rock salt uranium arsenide | DFT-HSE06 (remark: doubtful) | cell volume V 213.7 Å³ | number of atoms in the cell 8
Ti<sub>3</sub>HfCN<sub>3</sub> [R3m, no. 160] | PET-OMat-S (machine-learned potential) | unit cell volume (hexagonal axes) 248.1 Å³ | number of atoms in the cell 24
CsPb<sub>3</sub>Sn<sub>2</sub> [P-3m1, no. 164] | r2SCAN+rVV10 | unit cell volume 211.6 Å³ | number of atoms in the cell 6 | volume per atom 35.26 Å³
VPd2Zn [P4/mmm] | DFT-r2SCAN | cell volume V (Z = 1) 55.63 Å³
Ba<sub>6</sub>PN<sub>2</sub>I<sub>3</sub> [C2/m, no. 12] | r2SCAN+rVV10 | cell volume V 813.4 Å³ | number of formula units Z 2
Tl<sub>2</sub>SnAs<sub>2</sub>O<sub>6</sub> [P-3m1, no. 164] | r2SCAN+rVV10 | unit cell volume (11 atoms) 182.5 Å³ | volume per atom 16.59 Å³
Fe<sub>6</sub>Co<sub>4</sub>NiPd [C2/m, no. 12] | HSE12s (remark: doubtful: the cell isn't fully relaxed) | cell volume V 305.5 Å³ | number of atoms in the cell 24
Ta<sub>2</sub>Co [I4/mcm, no. 140] | DFT-PBEsol | volume of the conventional unit cell 180.7 Å³ | number of formula units Z 4 | volume per atom 15.06 Å³
GaAlNAs [P3m1, no. 156] | DFT-PBEsol | unit cell volume 65.94 Å³ | number of formula units Z 1
NbVSi<sub>2</sub> [Cmmm, no. 65] | DFT-PBE | unit-cell volume 115.9 Å³ | number of atoms in the cell 8
Sr<sub>2</sub>ZrHfO<sub>6</sub> [Pmm2, no. 25] | MACE-MPA-0 (machine-learned potential) | conventional cell volume 145.7 Å³ | number of atoms in the cell 10
Nb2MnH2 [P-3] | r2SCAN+rVV10 | volume of the unit cell (15 atoms) 172.1 Å³
CdH<sub>3</sub>SI<sub>3</sub> [Pm, no. 6] | r2SCAN+rVV10 | volume of the conventional unit cell 228.5 Å³ | number of formula units Z 1
CoNi<sub>3</sub>Si<sub>4</sub> [Pm, no. 6] | DFT-PBE | unit cell volume (Z = 1) 96.77 Å³
wurtzite GaP [P63mc] | PBEsol+D3(BJ) | unit cell volume 80.46 Å³ | number of formula units Z 2
BaCuSi2O6 [Pmmm] | DFT-r2SCAN | unit cell volume 99.00 Å³ | number of atoms in the cell 10 | volume per atom 9.900 Å³